tetragonal LaAlN2 (#122) by r2SCAN+D4 => formation enthalpy -1.5 eV per atom
tetragonal NiAl2 (#140) by r²SCAN => formation enthalpy -0.5 eV per atom
monoclinic SrCrF5 (#15) by r2SCAN+U => formation enthalpy -3.6 eV per atom
monoclinic K(NH3)2Br (#15) by r2SCAN+rVV10 => formation enthalpy -0.7 eV per atom
tetragonal NiRh3Ir12 (#123) by r²SCAN => formation enthalpy 0.0 eV per atom
NaGa5O8 (P4332) by HSE06 => formation enthalpy -1.9 eV per atom
orthorhombic Zr3NiIr2ZnIn2 (#38) by r²SCAN => formation enthalpy -0.7 eV per atom
Pb2GeHgTe4 (Cmmm) by GGA-PBEsol => formation enthalpy -0.2 eV per atom
hexagonal Lu5In3 (#193) by PET-MAD (a learned potential that was trained on r2SCAN), at its own relaxed structure and not DFT's => formation enthalpy -0.5 eV per atom
Cs4HgP2 (R-3m) by GGA-PBEsol => formation enthalpy -0.4 eV per atom
Pt2CuAl (P4/mmm) by r2SCAN+rVV10 => formation enthalpy -0.7 eV per atom
PbFe4TeO9 (Pmc21) by r²SCAN => formation enthalpy -1.5 eV per atom
cubic Cs2AgAuCl6 (#225) by r2SCAN+rVV10 => formation enthalpy -1.4 eV per atom
Sc6SnS4 (Cmcm) by r²SCAN => formation enthalpy -1.7 eV per atom
hexagonal HgCdSSe (#186) by HSE06 => formation enthalpy -0.5 eV per atom
trigonal manganese iodide (#164) by GGA-PBE => formation enthalpy -0.4 eV per atom; vs observed: formation enthalpy -242.8 kJ/mol (298 K)
rhombohedral cadmium diphosphide (#160) by rSCAN (remark: doubtful: it includes the strain energy of another functional's geometry) => formation enthalpy 0.1 eV per atom
monoclinic SnH5C2PO3 (#9) by r2SCAN+rVV10 => formation enthalpy -0.9 eV per atom
tetragonal Fe4Ir5Ga (#123) by r²SCAN => formation enthalpy -0.2 eV per atom
TlAgSe2 (P-31m) by GGA-PBE => formation enthalpy 0.1 eV per atom
monoclinic Rb2Li2CeS4 (#12) by r2SCAN+rVV10 => formation enthalpy -1.7 eV per atom
BaHf5Sn3 (I4/mmm) by r²SCAN => formation enthalpy -0.3 eV per atom
Ag2Pd3Zn (P4/mmm) by GGA-PBEsol => formation enthalpy -0.2 eV per atom
orthorhombic VWB4 (#47) by MS-PBEl (remark: doubtful: it includes the strain energy of another functional's geometry) => formation enthalpy -0.4 eV per atom
tetragonal La2NiInC (#123) by r2SCAN+rVV10 => formation enthalpy -0.4 eV per atom
orthorhombic YFe6Sn6 (#71) by r²SCAN => formation enthalpy -0.1 eV per atom
orthorhombic K2Na3SiP3 (#62) by r2SCAN+rVV10 => formation enthalpy -0.6 eV per atom
orthorhombic SrHo2CuO5 (#62) by r2SCAN+U => formation enthalpy -3.1 eV per atom
anti-K2NiF4-type Sr4Sb2O by r²SCAN => formation enthalpy -1.8 eV per atom
corundum-type Mg4Ta2O9 (#165) by HSE06 => formation enthalpy -2.9 eV per atom
monoclinic HfSi3Se8 (#12) by GGA-PBEsol => formation enthalpy -0.4 eV per atom
monoclinic HfW15B16 (#5) by r²SCAN => formation enthalpy -0.4 eV per atom